Eu3 F10 Rb1 (Fm-3m) by hybrid DFT (HSE06) => electronic permittivity 2.38, refractive index 1.54, birefringence 0.000, reflectance below the gap 0.046, electronic polarisability 15.6 Å³ per formula unit
La2Pd3AuSn4 (P-4m2), (001) surface, ending in Pd over 2 Sn and, on the other side, ending in La over Sn by DFT (r2SCAN) => mean surface energy 1.15 J/m², mean tensile surface stress averaged over directions -0.1 N/m
Ag1 F6 Ga1 K2 (Fm-3m) by DFT (r2SCAN) => energy above hull 12 meV/atom, cohesive energy 3.94 eV/atom, density 3.99 g/cm³
MoFePt2 (I4/mmm) by DFT (r2SCAN) => states at Fermi level with spin-orbit coupling 0.58 per eV per atom
B3 Ir2 (C2/m) by DFT (r2SCAN) => absorption of a small sphere in water (400 to 700 nm) 12 μm²/μm³, absorption of a small sphere in water (700 to 1350 nm) 5.8 μm²/μm³
Al1 In1 Lu2 O6 (P21/c) by DFT (PBEsol) => electron effective mass 0.37 m_e
Ga1 Hg1 I1 Te1 (P3m1), free-standing 2D crystal, 3 layers by r2SCAN+D3(BJ) => cleavage energy 0.3 J/m2
Bi1 La1 O6 Ru1 (P312) by DFT (PBEsol) => volume 15 Å³/atom